Simulation summary

At the DFT (r2SCAN) level, La5Tl2Bi2 (space group Cmce) shows a volume of the conventional unit cell (36 atoms) of 1251 Å³.